First-principles data

When the CuMgAs (101) surface [P4/nmm] (terminated by Mg over Cu, from the bulk band edges) is calculated with HSE06, the surface EA is 2.7 eV.